Calculated properties

When NaCl-type SnAs is calculated with DFT-PBE, the net moment is 0.00 μB/formula unit.